DFT results

[r²SCAN] Ca3(PO4)2 (No. 148): magnetization M = 0.00 μB/atom
[r²SCAN] Ca4AuSn3 (No. 123), (001) surface, top layer half a layer of Ca, then Sn, Ca and Au: WF = 2.42 eV
[r²SCAN] Ac2CuGaO6 (No. 123): effective mass of electrons = 1.30 m0
[HSE] K4ScPu3S8 (No. 166): computed energy gap = 2.14 eV